r²SCAN+rVV10, harmonic predicts that BaCa₂As₂ (P-3m1) has a r2SCAN first phonon gap ω_top/ω_bottom (no gap = 1) of 1, a zero-point vibrational energy (ZPVE) from the r2SCAN meta-GGA of 25.4 meV atom⁻¹ and a lattice vibrational entropy (r2SCAN, T = 298 K) of 192.5 J/(mol K).
r²SCAN, harmonic gives MgBe₂N₂ (P-3m1) a r2SCAN first phonon gap ω_top/ω_bottom (no gap = 1) of 1, a zero-point vibrational energy (ZPVE) from the r2SCAN meta-GGA of 104.6 meV atom⁻¹, a lattice vibrational entropy (r2SCAN, T = 298 K) of 42.5 J/(mol K) and a harmonic heat capacity CV at 298 K (r2SCAN) of 71.0 J/(mol K).
r²SCAN, harmonic predicts that Li₅O(OH)₃ (Ama2) has a r2SCAN first phonon gap ω_top/ω_bottom (no gap = 1) of 1.04, a zero-point vibrational energy (ZPVE) from the r2SCAN meta-GGA of 134.2 meV atom⁻¹ and a lattice vibrational entropy (r2SCAN, T = 298 K) of 148 J/(mol K).
r²SCAN+rVV10, harmonic predicts that Ac₂ThO₄I₂ (I4/mmm) has a r2SCAN first phonon gap ω_top/ω_bottom (no gap = 1) of 1, a zero-point vibrational energy (ZPVE) from the r2SCAN meta-GGA of 40.7 meV atom⁻¹ and a lattice vibrational entropy (r2SCAN, T = 298 K) of 286.2 J/(mol K).
r²SCAN, harmonic gives Y₂ScB₄N (P6₃/mmc) a r2SCAN first phonon gap ω_top/ω_bottom (no gap = 1) of 1.08, a zero-point vibrational energy (ZPVE) from the r2SCAN meta-GGA of 75.1 meV atom⁻¹ and a lattice vibrational entropy (r2SCAN, T = 298 K) of 120.0 J/(mol K).
r²SCAN, harmonic predicts that Sc₃ZnO (Pm-3m) has a r2SCAN first phonon gap ω_top/ω_bottom (no gap = 1) of 1.15, a zero-point vibrational energy (ZPVE) from the r2SCAN meta-GGA of 45.0 meV atom⁻¹, a lattice vibrational entropy (r2SCAN, T = 298 K) of 131.5 J/(mol K) and a harmonic heat capacity CV at 298 K (r2SCAN) of 109.0 J/(mol K).
r²SCAN, harmonic gives LiNi₂Si (Fm-3m) (element: Ni) a r2SCAN first phonon gap ω_top/ω_bottom (no gap = 1) of 1.42, a zero-point vibrational energy (ZPVE) from the r2SCAN meta-GGA of 54.5 meV atom⁻¹, a lattice vibrational entropy (r2SCAN, T = 298 K) of 87.6 J/(mol K), a nickel phonon band centre ωav (r2SCAN) of 183 cm-1, an average force constant of the Ni atoms from the r2SCAN meta-GGA of 132 N/m and a r2SCAN rms vibrational amplitude of Ni per Cartesian direction at 0 K of 0.0417 Å.
harmonic phonons (r²SCAN+rVV10, with PBE+U's Born charges) gives Cs₂LuCrS₄ (R-3m) a r2SCAN first phonon gap ω_top/ω_bottom (no gap = 1) of 1, a zero-point vibrational energy (ZPVE) from the r2SCAN meta-GGA of 32.3 meV atom⁻¹, a lattice vibrational entropy (r2SCAN, T = 298 K) of 273.6 J/(mol K) and a harmonic heat capacity CV at 298 K (r2SCAN) of 185.6 J/(mol K).